{"formula": "In2Al2N3As", "sg": "Cm", "xc": "PET-MAD-S 1.6+D3(BJ) (machine-learned potential)", "cell volume V (16 atoms) [Å³]": 242.6, "volume per atom [Å³]": 15.16}
{"formula": "monoclinic In2AlGaSe4", "sg": "Pm, #6", "xc": "GGA-PBEsol", "cell volume V [Å³]": 189.7, "number of atoms in the cell": 8}
{"formula": "trigonal Hf3C2N", "sg": "P-3m1, #164", "xc": "r2SCAN+D3(BJ)-ATM", "cell volume V [Å³]": 72.91, "number of formula units Z": 1, "volume per atom [Å³]": 12.15}
{"formula": "tetragonal TmBi2O4I", "sg": "P4/mmm, #123", "xc": "r2SCAN+rVV10", "cell volume V (Z = 1) [Å³]": 142.6}
{"formula": "SmRuSi", "sg": "P4/nmm", "xc": "GGA-PBEsol", "cell volume V (6 atoms) [Å³]": 118.0, "volume per atom [Å³]": 19.66}
{"formula": "trigonal Zr2Ru3Sn", "sg": "P-3m1, #164", "xc": "HSE", "cell volume V (6 atoms) [Å³]": 100.1}
{"formula": "tetragonal Ba2MoTcO6", "sg": "I4/mmm, #139", "xc": "r²SCAN", "cell volume V [Å³]": 528.4, "number of formula units Z": 4, "volume per atom [Å³]": 13.21}
{"formula": "hexagonal Ta2MnAl3", "sg": "P6_3/mmc, #194", "xc": "r2SCAN+rVV10", "cell volume V [Å³]": 181.4, "number of formula units Z": 2}
{"formula": "orthorhombic BaSr3Pd2Ag6Ga8", "sg": "Fmm2, #42", "xc": "GGA-PBEsol", "cell volume V [Å³]": 1689, "number of formula units Z": 4}
{"formula": "rhombohedral Cd2YBiO6", "sg": "R3, #146", "xc": "MACE-MPA-0 (machine-learned potential)", "cell volume V (hexagonal axes, 30 atoms) [Å³]": 434.3, "volume per atom [Å³]": 14.48}
{"formula": "tetragonal Sb2H8IBr", "sg": "P4mm, #99", "xc": "r2SCAN+D3(BJ)", "cell volume V [Å³]": 194.2, "number of atoms in the cell": 12}
{"formula": "monoclinic La2AgAuIn2Ga4", "sg": "C2, #5", "xc": "HSE", "cell volume V [Å³]": 445.2, "number of atoms in the cell": 20, "volume per atom [Å³]": 22.26}